Simulation summary

| Compound | Symmetry | System | Method | Frequency at 50% cumulative lattice thermal conductivity [cm⁻¹] | Frequency at 90% cumulative lattice thermal conductivity [cm⁻¹] |
|---|---|---|---|---|---|
| SrInAsO | P63mc | at 300 K | r2SCAN | 53 | 121 |